Computed values

| crystal | space group | system | theory | remark | result |
|---|---|---|---|---|---|
| Cs2SrC2O6 | R-3m, No. 166 | - | r2SCAN meta-GGA | - | in-plane electron effective mass m*ab 0.70 m_0; electron effective mass me* along the c direction 3.5 m_0 |
| Zn6CaSi2 | P4/mmm, No. 123 | - | r2SCAN meta-GGA | - | average Bader volume per Ca atom 13.5 Å^3; average Bader volume per Zn atom 15.0 Å^3; average Bader volume per Si atom 21.5 Å^3 |
| O (oxygen) | C2/m, No. 12 | pressurized to 1.5 GPa | RS-DDH | - | calculated VBM–CBM gap 2.4 eV |
| Cu15O20As2 | P1, No. 1 | - | r2SCAN meta-GGA | - | volume 11 A^3/atom |
| Sr9Co2Mn5O21 | C2/c | - | r2SCAN+U | - | stiffness matrix element C44 50.3 GPa; stiffness matrix element C55 47.9 GPa; stiffness matrix element C66 61.3 GPa; stiffness matrix element C15 1.4 GPa; stiffness matrix element C25 -1.9 GPa; stiffness matrix element C35 -0.1 GPa |
| Fe4WCrTi6 | I4/mmm, No. 139 | - | r2SCAN meta-GGA | - | ρ 7.672 g/cm^3; mean nearest-neighbor separation 2.579 Å; unit-cell parameter a 4.204 Å; length of lattice vector c 18.28 Å; mean bond length between the Cr site and its 14 nearest neighbours 2.816 Å |
| MoW2Se2S4 | P-6m2, No. 187 | samarium-on-tungsten substitution | r2SCAN+rVV10 with HSE06 band edges | further charges may be stable | ZPL energy for electron capture by the 0 charge state 1.20 eV; Franck–Condon shift for electron capture at charge 0 0.05 eV; photoluminescence peak energy for radiative recombination of a conduction-band electron with the defect in charge state 0 1.15 eV; luminescence band width at 300 K for capture of an electron by the defect with charge 0 0.12 eV |
| Mg5Pd4Al | P4/mmm | - | r2SCAN meta-GGA | - | bulk elastic modulus 90 GPa |
| film of ZnSe(110) on AlInP2(112) [zincblende (110)], fit 2 | - | - | r2SCAN+rVV10 | - | interfacial separation energy per unit area 1.53 J m⁻²; minimum atom–atom separation across the interface 2.32 Å; interface dipole 0.05 eV |
| Hg2KBSe2S2 | Pmn21, No. 31 | - | r2SCAN meta-GGA | - | lowest optical phonon frequency at Γ (imaginary shown as negative) 12.16 cm^-1 |
| Sn3SiO8 | P3 | - | GGA-PBEsol | - | ω_max(Γ) of the simulation cell 1070 cm^-1 |
| Cu3POSe3 | Cm, No. 8 | chromium-on-copper substitution, 4b site (0.17, 0.28, 0.59) | r2SCAN with HSE06 band edges | - | ZPL energy for electron capture by the +1 charge state 0.66 eV; Franck–Condon shift for electron capture at charge +1 0.17 eV; avg. phonon energy (e⁻ capture at q = +1) 43 meV; classical energy barrier to non-radiative electron capture by the defect in charge state +1 0.36 eV; photoluminescence peak energy for radiative recombination of a conduction-band electron with the defect in charge state +1 0.49 eV; luminescence band width at 300 K for capture of an electron by the defect with charge +1 0.24 eV |